Calculated properties

* Sr2TlTaO6 in Fm-3m: PBEsol conventional cell volume (40 atoms) 570.2 Å³
* SrGaSiH in No. 156: PBEsol+D3 conventional cell volume 71.48 Å³, number of formula units Z 1
* B1 SrO: PBEsol conventional cell volume 134.1 Å³, number of atoms in the cell 8
* In4Al2NP5 in Pm: PBEsol conventional cell volume 261.9 Å³, number of formula units Z 1
* ZrGeSb in No. 129: r2SCAN+SOC conventional cell volume (6 atoms) 127.2 Å³
* MgGa2Se2S2 in No. 166: r2SCAN+rVV10 conventional cell volume (hexagonal axes, Z = 3) 464.3 Å³
* Sc4AsTe3 in No. 139: r2SCAN conventional cell volume 390.6 Å³, number of formula units Z 2, volume per atom 24.41 Å³
* mullite-type PbAlO(BO3): MS2 conventional cell volume 321.2 Å³, number of atoms in the cell 28
* Li2PbZn3Cl12 in No. 14: rev-vdW-DF2 conventional cell volume (72 atoms) 1755 Å³
* MgAgGaSe3 in Cm: r2SCAN conventional cell volume 304.6 Å³, number of atoms in the cell 12
* Ir2GaAl in No. 123: optB88-vdW conventional cell volume 56.88 Å³, number of atoms in the cell 4, volume per atom 14.22 Å³
* ZrRh2Cu in Fm-3m: r2SCAN conventional cell volume (Z = 4) 240.3 Å³